## vanadium dioxide(R)
DFT (LDA) results
total spin moment per formula unit: 0.95 μB